## MnFePtNi [#99]
PET-OMat-S (machine-learned potential) results
cell volume V (Z = 1): 52.58 Å³
volume per atom: 13.15 Å³

## PtPd2NiGe2 [P-4m2]
r2SCAN results
unit cell volume (6 atoms): 88.03 Å³

## beta-selenium(IV) chloride
B3LYP results
remark: it relaxed far from the starting structure
volume of the conventional unit cell: 7426 Å³
number of formula units Z: 16
volume per atom: 92.83 Å³

## Mn2GaBi3 [#115]
PET-OMat-S (machine-learned potential) results
conventional cell volume (6 atoms): 136.9 Å³

## Nb6VAl [Cmmm]
r2SCAN results
volume of the unit cell (Z = 2): 275.8 Å³

## SrZrO3 [Pnma]
r2SCAN results
cell volume V: 277.4 Å³
number of atoms in the cell: 20

## CsRb3H4Po4 [Imm2]
HISS results
unit cell volume (24 atoms): 855.1 Å³

## Mg3Hg4Se2Te5 [#160]
PET-OMat-S (machine-learned potential) results
unit cell volume (hexagonal axes, 42 atoms): 1413 Å³

## V2AlO [P63/mmc]
r2SCAN results
volume of the unit cell (Z = 2): 90.31 Å³
volume per atom: 11.29 Å³

## TiAs2 (titanium diarsenide) [#181]
PET-OMat-S (machine-learned potential) results
volume of the unit cell: 149.9 Å³
number of formula units Z: 3

## B4C (tetraboron carbide) [#8]
r2SCAN results
cell volume: 216.6 Å³
number of formula units Z: 6
volume per atom: 7.220 Å³

## AuGeTe [P21/c]
r²SCAN+rVV10 results
volume of the conventional unit cell: 297.6 Å³
number of formula units Z: 4
volume per atom: 24.80 Å³

## LaGa2 [#191]
PET-OMAD-S (machine-learned potential) results
cell volume (3 atoms): 68.94 Å³

## ScInS2 [#194]
HSE06 results
unit cell volume: 180.8 Å³
number of formula units Z: 2

## Lu2O3 [Pnma]
r2SCAN results
unit cell volume (20 atoms): 238.6 Å³

## Ba2Sr2Ti2Se7S [P1]
r2SCAN results
unit cell volume (14 atoms): 423.5 Å³

## TaNb2Te6H3 [Cm]
LDA results
volume of the unit cell (24 atoms): 456.7 Å³

## HfZnGa [#194]
r²SCAN+D3(BJ) results
unit-cell volume (6 atoms): 97.89 Å³
volume per atom: 16.32 Å³

## HgBr2 [C2/m]
r²SCAN+rVV10 results
unit cell volume (6 atoms): 189.5 Å³
volume per atom: 31.58 Å³

## SnTa2O6 [#8]
r2SCAN results
conventional cell volume (Z = 6): 749.5 Å³
volume per atom: 13.88 Å³

## Zn2Ga6Sn [#123]
r2SCAN results
volume of the unit cell: 165.2 Å³
number of atoms in the cell: 9

## Cs2TcO3F3 [#186]
r²SCAN+rVV10 results
unit-cell volume: 333.4 Å³
number of formula units Z: 2

## RbKRhF6 [#216]
SevenNet-l3i5 (machine-learned potential) results
unit-cell volume (Z = 4): 652.8 Å³
volume per atom: 18.13 Å³

## Mo2Pt2SSe4Te3 [#6]
rev-vdW-DF2 results
cell volume: 271.7 Å³
number of formula units Z: 1